Formula	Symmetry	Method	Result
LaTiOSe2	C2/m	r2SCAN shifted to the HSE06 gap	calculated excess of the optical onset over the energy gap 0.48 eV; direct optical absorption onset E_onset at 10 μm⁻¹ 1.86 eV; 589 nm absorption coefficient due to k-conserving transitions 12 per μm; ideal solar cell efficiency for a 0.5 μm thick absorber with direct absorption only 19.0 %
RbNbF5	C2/c	r2SCAN shifted to the HSE06 gap	calculated excess of the optical onset over the energy gap 0.02 eV; direct optical absorption onset E_onset at 10 μm⁻¹ 2.30 eV; 589 nm absorption coefficient due to k-conserving transitions 0.00 per μm; ideal solar cell efficiency for a 0.5 μm thick absorber with direct absorption only 10.5 %
Rb3Np3VS8	R-3m	r2SCAN+rVV10 shifted to the HSE06 gap	calculated excess of the optical onset over the energy gap 0.06 eV; direct optical absorption onset E_onset at 10 μm⁻¹ 1.29 eV; ideal solar cell efficiency for a 0.5 μm thick absorber with direct absorption only 31.0 %
RuAsSe	P21	r2SCAN shifted to the HSE06 gap	calculated excess of the optical onset over the energy gap 0.22 eV; direct optical absorption onset E_onset at 10 μm⁻¹ 1.98 eV; 589 nm absorption coefficient due to k-conserving transitions 18 per μm; ideal solar cell efficiency for a 0.5 μm thick absorber with direct absorption only 21.1 %